Computed values

## vanadium trifluoride oxide [P2_1/c], vacancy on the O sublattice (v_O)
r²SCAN+rVV10 with HSE06 band edges results
remark: further charges may be stable
no. of unpaired e⁻ (charge +2): 0.00
no. of unpaired e⁻ (charge +1): 1
no. of unpaired e⁻ (charge 0): 2

## Ni5Gd [P6/mmm]
r2SCAN meta-GGA results
remark: metallic, and in good metals electrons carry most of the heat
ratio of bulk modulus to shear modulus: 2.13
vl: 5.32 km/s
transverse sound velocity: 2.86 km/s
mean sound velocity vm: 3.19 km/s
θ_Debye: 401 K
minimum lattice thermal conductivity κ_min: 1.1 W/m·K